DFT results

r2SCAN gives monoclinic Bi10Cu11Sb2S23 in Pm, no. 6 a cell volume V of 1041 Å³ and a number of formula units Z of 1. HSE06 gives trigonal SrBeAsH in P3m1, no. 156 a cell volume V of 64.99 Å³, a number of atoms in the cell of 4 and a volume per atom of 16.25 Å³. EAM (force field) predicts that tetragonal WCo4Al3 in I4/mmm, no. 139 has a cell volume V (16 atoms) of 216.2 Å³ and a volume per atom of 13.52 Å³. HSE06 predicts that hexagonal rubidium manganese bromide (RbMnBr3) in P6_3/mmc, no. 194 (remark: not the ground state) has a cell volume V (10 atoms) of 329.2 Å³ and a volume per atom of 32.92 Å³. LDA predicts that tetragonal TiTa2Fe3 in P4/mmm, no. 123 has a cell volume V (6 atoms) of 78.02 Å³. PBEsol predicts that cubic Ca3MgN in Pm-3m, no. 221 has a cell volume V of 121.4 Å³, a number of formula units Z of 1 and a volume per atom of 24.28 Å³. PET-OMat-S (machine-learned potential) predicts that W2CoPt9 in P4/mmm has a cell volume V (12 atoms) of 183.7 Å³ and a volume per atom of 15.31 Å³. PBEsol predicts that MgPtSi in P4/nmm has a cell volume V of 101.5 Å³, a number of formula units Z of 2 and a volume per atom of 16.92 Å³. PBEsol predicts that monoclinic IrCoGeSi in P2_1, no. 4 has a cell volume V of 101.5 Å³ and a number of formula units Z of 2. r2SCAN predicts that cubic Cd4TeSe3 in P-43m, no. 215 has a cell volume V of 243.4 Å³ and a number of formula units Z of 1. SG4 gives tetragonal Ca4PdZn in P4/mmm, no. 123 a cell volume V (6 atoms) of 170.3 Å³ and a volume per atom of 28.38 Å³. PBE gives hexagonal LaH2F in P6/mmm, no. 191 a cell volume V (Z = 1) of 70.65 Å³ and a volume per atom of 17.66 Å³. LDA predicts that orthorhombic Li2BaAsP in Fmm2, no. 42 has a cell volume V (Z = 4) of 393.5 Å³. PBE predicts that Au3Tl2Bi in P3m1 has a cell volume V (Z = 1) of 159.7 Å³. EAM (force field) predicts that hexagonal PtAg in P6_3/mmc, no. 194 has a cell volume V of 61.47 Å³ and a number of formula units Z of 2. HSE06 predicts that SrBeP4O12 in C2 has a cell volume V of 532.1 Å³ and a number of atoms in the cell of 36.